Computed values

DFT-r2SCAN predicts that a random alloy of Y0.967Ru0.033N [Fm-3m] has a mean absolute spin magnetic moment within Ru atomic spheres of 0.66 μ_B.
r2SCAN+U predicts that a random substitutional alloy of NixCa1−xNb2O6 (x = 0.25) [#60] has a mean absolute spin magnetic moment within Ni atomic spheres of 1.72 μ_B.
r2SCAN+U predicts that a random substitutional alloy of Sr1.333Ba0.667Ti6O13 [#12] has a mean absolute spin magnetic moment within Ti atomic spheres of 0.16 μ_B.
DFT-r2SCAN predicts that a random substitutional alloy of GdGaxSc1−xO3 (x = 0.375) [#62] has a mean absolute spin magnetic moment within Gd atomic spheres of 6.85 μ_B.